Crystal & Space group & Method & Remark & E$_{f}$ [eV/atom] \\
\hline
tetragonal Pb$_{6}$Si$_{3}$C & I$\bar{4}$m2 & DFT (PBEsol) & - & 0.55 \\
tetragonal AgBSe$_{2}$ & I$\bar{4}$2d & r2SCAN meta-GGA & - & -0.13 \\
tetragonal Mo$_{4}$ZrN$_{4}$ & I4/m & r2SCAN meta-GGA & - & -0.58 \\
triclinic PbCuF$_{6}$ & P$\bar{1}$ & r2SCAN meta-GGA & - & -1.99 \\
monoclinic Pb$_{3}$Sn$_{4}$S$_{8}$ & C2/m & r2SCAN+rVV10 & - & -0.51 \\
Li4US4 & C2/m, monoclinic & r2SCAN meta-GGA & - & -1.61 \\
AgTiTeO6 & C2/c & r2SCAN meta-GGA & - & -1.56 \\
tetragonal In$_{4}$AlP$_{5}$ & I$\bar{4}$m2 & DFT-LDA & doubtful: it includes the strain energy of another functional's geometry & -0.28 \\